Formula; Space group; Method; Remark; Result
cubic Zn(CN)2; P-43m; r2SCANh; -; total spin moment 0.00 μB per formula unit
CsMnCl3; R-3m; DFT-LDA; not the ground state; magnetic moment 5.0 μB per formula unit
Sr2La2MgZr3O12; P1; r2SCAN meta-GGA; -; total spin moment 0.00 μB/formula unit
W6Co16Si7; Fm-3m; r2SCAN meta-GGA; -; magnetic moment per formula unit 0.00 μB
BaTcI6; R-3m; r2SCAN+rVV10; -; magnetic moment 0.00 μB/formula unit
PbAl2Te3; P-3m1; rVV10; -; total spin moment 0.00 μB/formula unit
Rb3PdCoO4; Cmcm; PBE+U; -; M_tot 0.00 μB per formula unit
MnFe2Al; I4/mmm; DFT (PBEsol); doubtful; total magnetic moment 0.00 μB per formula unit
InTe; P63/mmc; HSE06+D3; -; net magnetic moment 0.00 μB per formula unit
K3FeO2; P42/mnm; r2SCAN meta-GGA; -; total magnetic moment per formula unit 0.00 μB
Ti3Ni4As4; Pm; r2SCAN meta-GGA; -; net moment per formula unit 0.00 μB
Fe4Co5; I4/mmm; DFT-LDA; -; magnetic moment 18.91 μB per formula unit
L12 Ni3Mn; Pm-3m; DFT-LDA; -; net magnetic moment 4.05 μB per formula unit
ZnMoN2; P63mc; r2SCAN meta-GGA; -; total spin moment 0.00 μB/formula unit
LiAg3HfSe4; P-43m; r2SCAN+rVV10; -; magnetic moment 0.00 μB per formula unit
ZnHf2S4; P-3m1; r2SCAN meta-GGA; -; net magnetic moment 0.00 μB/formula unit